orthorhombic lead carbonate (space group Pnma, no. 62) by PBE -> unit cell volume 309.3 Å³, number of atoms in the cell 20
rutile titania by r²SCAN+U+rVV10 -> cell volume 62.28 Å³, number of atoms in the cell 6
tetragonal copper selenophosphate (space group I-42m, no. 121) by optPBE-vdW -> unit cell volume 346.4 Å³, number of formula units Z 2, volume per atom 21.65 Å³
PbSi4C (space group Imm2) by optB88-vdW -> unit cell volume (12 atoms) 242.4 Å³
orthorhombic LaAuIn2Si (space group Imm2, no. 44) by PBEsol -> unit cell volume (Z = 2) 225.6 Å³
tetragonal KGdRu3Si2As (space group P4/nmm, no. 129) by r2SCAN -> unit cell volume (Z = 2) 348.6 Å³
cubic La2RuPd (space group Fm-3m, no. 225) by r²SCAN+SOC -> unit cell volume (16 atoms) 374.8 Å³
hexagonal close-packed palladium by MEAM (force field) -> volume of the conventional unit cell 29.46 Å³, number of atoms in the cell 2
cubic WZn7 (space group Fm-3m, no. 225) by LDA -> unit-cell volume 433.0 Å³, number of atoms in the cell 32
rhombohedral ordered Mg0.75Zn0.25Te (space group R-3m, no. 166) by optB86b-vdW -> unit cell volume (hexagonal axes, 24 atoms) 613.8 Å³
tetragonal VCo3 (space group I4/mmm, no. 139) by MACE-MPA-0 (machine-learned potential) -> unit cell volume (Z = 2) 88.55 Å³, volume per atom 11.07 Å³
corundum-type Mg4Nb2O9 by r²SCAN+D3 -> unit cell volume 319.2 Å³, number of formula units Z 2
BaCa2MnSe4 (space group Cmcm) by r²SCAN+rVV10 -> unit cell volume 876.2 Å³, number of atoms in the cell 32
tetragonal ZnCoGeO4 (space group P4122, no. 91) by r²SCAN+U -> volume of the conventional unit cell 290.6 Å³, number of atoms in the cell 28, volume per atom 10.38 Å³
B2 AlIr (space group Pm-3m) by PBE -> unit cell volume 27.45 Å³, number of formula units Z 1
rhombohedral Ge6Sb (space group R-3m, no. 166) by r2SCAN -> cell volume (hexagonal axes, Z = 6) 1055 Å³, volume per atom 25.13 Å³